First-principles data

* Mg6ZnGa (I4/mmm): DFT-r2SCAN bare Drude plasma energy 7.76 eV, lowest unscreened intraband plasma energy over electric-field directions 7.68 eV, position of the lowest plasmon resonance 11.70 eV, plasmonic quality factor −ε1/ε2 at 633 nm 2.3, absorptance averaged over the solar spectrum in the opaque limit 12 %, light transmittance τv of a 10 nm layer 19 %
* CuLaSi3 (#107): DFT-r2SCAN bare Drude plasma energy 5.63 eV, lowest unscreened intraband plasma energy over electric-field directions 3.51 eV, position of the lowest plasmon resonance 15.21 eV, plasmonic quality factor −ε1/ε2 at 633 nm 0.05, absorptance averaged over the solar spectrum in the opaque limit 36 %, light transmittance τv of a 10 nm layer 16 %
* Ba2Ga6PtRh (#166): DFT-r2SCAN bare Drude plasma energy 2.39 eV, lowest unscreened intraband plasma energy over electric-field directions 2.28 eV, position of the lowest plasmon resonance 11.94 eV, absorptance averaged over the solar spectrum in the opaque limit 44 %, light transmittance τv of a 10 nm layer 21 %, spectral width of the indefinite-permittivity range 0.00 eV
* IrPtRh2 (#123): DFT-r2SCAN bare Drude plasma energy 7.75 eV, lowest unscreened intraband plasma energy over electric-field directions 6.77 eV, plasmonic quality factor −ε1/ε2 at 633 nm 1.0, absorptance averaged over the solar spectrum in the opaque limit 17 %, light transmittance τv of a 10 nm layer 11 %, spectral width of the indefinite-permittivity range 0.00 eV
* TiPdBi (I4/mmm): DFT-r2SCAN bare Drude plasma energy 5.34 eV, lowest unscreened intraband plasma energy over electric-field directions 2.84 eV, position of the lowest plasmon resonance 13.63 eV, absorptance averaged over the solar spectrum in the opaque limit 40 %, light transmittance τv of a 10 nm layer 29 %, spectral width of the indefinite-permittivity range 0.00 eV
* Al4Au3La2Ni (#115): DFT-r2SCAN bare Drude plasma energy 4.25 eV, lowest unscreened intraband plasma energy over electric-field directions 2.85 eV, position of the lowest plasmon resonance 12.80 eV, plasmonic quality factor −ε1/ε2 at 633 nm 0.19, absorptance averaged over the solar spectrum in the opaque limit 40 %, light transmittance τv of a 10 nm layer 31 %
* CrP (P63/mmc): DFT-r2SCAN bare Drude plasma energy 2.82 eV, position of the lowest plasmon resonance 20.55 eV, absorptance averaged over the solar spectrum in the opaque limit 54 %, light transmittance τv of a 10 nm layer 32 %, average imaginary part of the interband relative permittivity (800–2500 nm) 20
* CoNi3P2 (Ibam): DFT-r2SCAN bare Drude plasma energy 3.78 eV, lowest unscreened intraband plasma energy over electric-field directions 2.65 eV, position of the lowest plasmon resonance 20.10 eV, absorptance averaged over the solar spectrum in the opaque limit 45 %, light transmittance τv of a 10 nm layer 27 %, spectral width of the indefinite-permittivity range 0.00 eV
* Ga2LaSc (#225): DFT-r2SCAN bare Drude plasma energy 4.20 eV, position of the lowest plasmon resonance 13.09 eV, plasmonic quality factor −ε1/ε2 at 633 nm 0.18, absorptance averaged over the solar spectrum in the opaque limit 39 %, light transmittance τv of a 10 nm layer 20 %, average imaginary part of the interband relative permittivity (800–2500 nm) 32
* LaMgPdGe2 (I-4m2): DFT-r2SCAN bare Drude plasma energy 3.86 eV, lowest unscreened intraband plasma energy over electric-field directions 3.48 eV, position of the lowest plasmon resonance 14.63 eV, interband absorption onset energy 0.35 eV, absorptance averaged over the solar spectrum in the opaque limit 49 %, light transmittance τv of a 10 nm layer 28 %
* Al5CuLa (#123): DFT-r2SCAN bare Drude plasma energy 5.32 eV, lowest unscreened intraband plasma energy over electric-field directions 4.34 eV, position of the lowest plasmon resonance 14.44 eV, absorptance averaged over the solar spectrum in the opaque limit 35 %, light transmittance τv of a 10 nm layer 14 %, spectral width of the indefinite-permittivity range 0.00 eV
* Nb5NiRu6 (#71): DFT-r2SCAN bare Drude plasma energy 2.69 eV, lowest unscreened intraband plasma energy over electric-field directions 2.38 eV, position of the lowest plasmon resonance 11.16 eV, absorptance averaged over the solar spectrum in the opaque limit 39 %, light transmittance τv of a 10 nm layer 10 %, spectral width of the indefinite-permittivity range 0.00 eV
* Sr2Pt6SiP (R-3m): DFT-r2SCAN bare Drude plasma energy 3.66 eV, lowest unscreened intraband plasma energy over electric-field directions 2.34 eV, absorptance averaged over the solar spectrum in the opaque limit 46 %, light transmittance τv of a 10 nm layer 28 %, spectral width of the indefinite-permittivity range 0.00 eV, average imaginary part of the interband relative permittivity (800–2500 nm) 28
* Hf2Pt3Zn2 (#12): DFT-r2SCAN bare Drude plasma energy 3.37 eV, lowest unscreened intraband plasma energy over electric-field directions 3.10 eV, position of the lowest plasmon resonance 12.42 eV, absorptance averaged over the solar spectrum in the opaque limit 45 %, light transmittance τv of a 10 nm layer 28 %, spectral width of the indefinite-permittivity range 0.00 eV
* Fe6CoPt (R-3m): DFT-r2SCAN bare Drude plasma energy 5.74 eV, lowest unscreened intraband plasma energy over electric-field directions 5.65 eV, position of the lowest plasmon resonance 14.94 eV, plasmonic quality factor −ε1/ε2 at 633 nm 0.21, absorptance averaged over the solar spectrum in the opaque limit 35 %, light transmittance τv of a 10 nm layer 22 %
* Ni2Sn2Zr (#129): DFT-r2SCAN bare Drude plasma energy 3.86 eV, lowest unscreened intraband plasma energy over electric-field directions 3.65 eV, position of the lowest plasmon resonance 15.64 eV, absorptance averaged over the solar spectrum in the opaque limit 45 %, light transmittance τv of a 10 nm layer 22 %, spectral width of the indefinite-permittivity range 0.00 eV
* BaNi2SbSn (#129): DFT-r2SCAN bare Drude plasma energy 4.12 eV, lowest unscreened intraband plasma energy over electric-field directions 3.28 eV, position of the lowest plasmon resonance 12.22 eV, plasmonic quality factor −ε1/ε2 at 633 nm 0.36, absorptance averaged over the solar spectrum in the opaque limit 46 %, light transmittance τv of a 10 nm layer 49 %
* PdPtZn (Cmmm): DFT-r2SCAN bare Drude plasma energy 6.73 eV, plasmonic quality factor −ε1/ε2 at 633 nm 0.44, absorptance averaged over the solar spectrum in the opaque limit 33 %, light transmittance τv of a 10 nm layer 28 %, spectral width of the indefinite-permittivity range 0.00 eV, average imaginary part of the interband relative permittivity (800–2500 nm) 22
* Au6Ti2Zn (#12): DFT-r2SCAN bare Drude plasma energy 3.15 eV, lowest unscreened intraband plasma energy over electric-field directions 2.76 eV, position of the lowest plasmon resonance 11.27 eV, absorptance averaged over the solar spectrum in the opaque limit 46 %, light transmittance τv of a 10 nm layer 22 %, spectral width of the indefinite-permittivity range 0.00 eV
* Co5LiS8 (#216): DFT-r2SCAN bare Drude plasma energy 1.58 eV, position of the lowest plasmon resonance 21.73 eV, absorptance averaged over the solar spectrum in the opaque limit 61 %, light transmittance τv of a 10 nm layer 38 %, average imaginary part of the interband relative permittivity (800–2500 nm) 14
* Zn5Al2 (P4/mbm): DFT-r2SCAN bare Drude plasma energy 7.72 eV, lowest unscreened intraband plasma energy over electric-field directions 6.35 eV, position of the lowest plasmon resonance 13.14 eV, plasmonic quality factor −ε1/ε2 at 633 nm 1.5, absorptance averaged over the solar spectrum in the opaque limit 15 %, light transmittance τv of a 10 nm layer 11 %
* CuLa2P3Pt4 (#115): DFT-r2SCAN bare Drude plasma energy 3.56 eV, lowest unscreened intraband plasma energy over electric-field directions 2.03 eV, position of the lowest plasmon resonance 13.96 eV, absorptance averaged over the solar spectrum in the opaque limit 51 %, light transmittance τv of a 10 nm layer 29 %, spectral width of the indefinite-permittivity range 0.00 eV
* HfPdCu (P4/nmm): DFT-r2SCAN bare Drude plasma energy 4.25 eV, lowest unscreened intraband plasma energy over electric-field directions 3.64 eV, position of the lowest plasmon resonance 11.68 eV, absorptance averaged over the solar spectrum in the opaque limit 52 %, light transmittance τv of a 10 nm layer 28 %, spectral width of the indefinite-permittivity range 0.00 eV
* Au2Hf (#139): DFT-r2SCAN bare Drude plasma energy 3.33 eV, lowest unscreened intraband plasma energy over electric-field directions 2.83 eV, position of the lowest plasmon resonance 11.03 eV, absorptance averaged over the solar spectrum in the opaque limit 50 %, light transmittance τv of a 10 nm layer 24 %, spectral width of the indefinite-permittivity range 0.00 eV
* As3Ca2CuRh4 (#115): DFT-r2SCAN bare Drude plasma energy 3.49 eV, lowest unscreened intraband plasma energy over electric-field directions 3.29 eV, position of the lowest plasmon resonance 14.87 eV, plasmonic quality factor −ε1/ε2 at 633 nm 0.24, absorptance averaged over the solar spectrum in the opaque limit 43 %, light transmittance τv of a 10 nm layer 31 %
* La8Mg2Al (C2/m): DFT-r2SCAN bare Drude plasma energy 2.38 eV, lowest unscreened intraband plasma energy over electric-field directions 2.06 eV, position of the lowest plasmon resonance 10.46 eV, plasmonic quality factor −ε1/ε2 at 633 nm 0.51, absorptance averaged over the solar spectrum in the opaque limit 33 %, light transmittance τv of a 10 nm layer 21 %
* La6P2SeTe3 (#12): r2SCAN+rVV10 bare Drude plasma energy 2.65 eV, lowest unscreened intraband plasma energy over electric-field directions 2.12 eV, position of the lowest plasmon resonance 1.64 eV, width of the transparent window on the high-energy side of the plasmon 0.00 eV, absorptance averaged over the solar spectrum in the opaque limit 60 %, light transmittance τv of a 10 nm layer 72 %
* CoIrGaAl (P4mm): DFT-r2SCAN bare Drude plasma energy 4.81 eV, lowest unscreened intraband plasma energy over electric-field directions 4.17 eV, position of the lowest plasmon resonance 21.07 eV, absorptance averaged over the solar spectrum in the opaque limit 48 %, light transmittance τv of a 10 nm layer 31 %, spectral width of the indefinite-permittivity range 0.00 eV
* Fe2GaTi (#225): DFT-r2SCAN bare Drude plasma energy 4.17 eV, position of the lowest plasmon resonance 16.04 eV, absorptance averaged over the solar spectrum in the opaque limit 44 %, light transmittance τv of a 10 nm layer 23 %, average imaginary part of the interband relative permittivity (800–2500 nm) 29
* InNiSm (#189): DFT-r2SCAN bare Drude plasma energy 3.52 eV, lowest unscreened intraband plasma energy over electric-field directions 2.94 eV, position of the lowest plasmon resonance 13.08 eV, absorptance averaged over the solar spectrum in the opaque limit 43 %, light transmittance τv of a 10 nm layer 21 %, spectral width of the indefinite-permittivity range 0.00 eV
* YHf3Zr2N6 (C2/m): DFT-r2SCAN bare Drude plasma energy 5.18 eV, lowest unscreened intraband plasma energy over electric-field directions 3.88 eV, position of the lowest plasmon resonance 3.05 eV, width of the transparent window on the high-energy side of the plasmon 0.00 eV, plasmonic quality factor −ε1/ε2 at 633 nm 2.7, absorptance averaged over the solar spectrum in the opaque limit 22 %
* AgTa4Te8 (#166): r2SCAN+rVV10 bare Drude plasma energy 2.78 eV, lowest unscreened intraband plasma energy over electric-field directions 1.36 eV, position of the lowest plasmon resonance 17.87 eV, absorptance averaged over the solar spectrum in the opaque limit 58 %, light transmittance τv of a 10 nm layer 55 %, spectral width of the indefinite-permittivity range 0.00 eV